Simulation summary

LaIrSbO6 (P312, no. 149) by HSE -> net moment 1.00 μB/formula unit
CrF4 (Imm2, no. 44) by r2SCAN+U (remark: the magnetic order is undecided) -> net moment 0.00 μB/formula unit
Ra2MgCl6 (Fm-3m, no. 225) by r2SCAN+rVV10 -> net moment 0.00 μB/formula unit
TcAlGe (I4/mmm, no. 139) by r²SCAN -> net moment 0.00 μB/formula unit
HfSn2 (P6222) by r²SCAN -> net moment 0.00 μB/formula unit
KAuTe (Cmcm, no. 63) by GGA-PBE -> net moment 0.00 μB/formula unit
La2CdTe4 (I-42d, no. 122) by r2SCAN+rVV10 -> net moment 0.00 μB/formula unit
Eu2ZnCu3Ga4 (Cm, no. 8) by HISS (remark: another spin order may be lower) -> net moment 14.54 μB/formula unit
MgMn2Au2Sn (Imm2, no. 44) by AM05 (remark: not the ground state) -> net moment 8.03 μB/formula unit
NbCoGa2 (P4/mmm, no. 123) by WC -> net moment 0.36 μB/formula unit
MgCu2-type TmPt2 by vdW-DF3-opt2 (remark: 4f moments left out) -> net moment 0.00 μB/formula unit
DyScSb (P4/nmm, no. 129) by r²SCAN (remark: 4f moments left out; the magnetic order is undecided) -> net moment 0.34 μB/formula unit
TlCrTe2 (P-3m1, no. 164) by r²SCAN (remark: the magnetic order is undecided) -> net moment 3.0 μB/formula unit
NaLa7Zr6N14 (R-3, no. 148) by r²SCAN -> net moment 0.00 μB/formula unit
MnIr4CuGa2 (P4/mmm, no. 123) by r²SCAN -> net moment 0.00 μB/formula unit
NaCoSi (P4/nmm, no. 129) by r²SCAN -> net moment 0.00 μB/formula unit
CdMn2I6 (C2/m, no. 12) by r2SCAN+U+rVV10 -> net moment 0.00 μB/formula unit
Mg2Si2As3P (C2, no. 5) by r²SCAN -> net moment 0.00 μB/formula unit
XA-type Fe2CoSi by LAK -> net moment 6.27 μB/formula unit
ScCr2Si2 (I4/mmm, no. 139) by TASK (remark: not the ground state; doubtful) -> net moment 5.92 μB/formula unit
TiNiP (P-62m, no. 189) by r²SCAN -> net moment 0.4 μB/formula unit
FeSeO4 (Cmcm, no. 63) by r²SCAN -> net moment 0.00 μB/formula unit
Fe2Al (I4/mmm, no. 139) by r²SCAN -> net moment 4.92 μB/formula unit
AlP (Aem2, no. 39) by r2SCANh -> net moment 0.00 μB/formula unit
LiLa2FeO6 (R-3) by r²SCAN (remark: other calculations of this phase find no net moment) -> net moment 3.0 μB/formula unit
La4Ag2ZnAl (R-3m, no. 166) by r²SCAN -> net moment 0.8 μB/formula unit
ZrRh7 (Fm-3m, no. 225) by r²SCAN -> net moment 0.00 μB/formula unit
LaSn2 (Cmmm, no. 65) by r²SCAN -> net moment 0.00 μB/formula unit
Cs3Rh2O6 (R-3, no. 148) by r²SCAN -> net moment 3.00 μB/formula unit
Nd3Te4 (I4/mmm) by r²SCAN (remark: 4f moments left out) -> net moment 0.00 μB/formula unit
AgBr2Cl6 (C2/c) by r2SCAN+rVV10 -> net moment 0.00 μB/formula unit
Mo9CoB6 (I4/m) by GGA-PBE -> net moment 0.00 μB/formula unit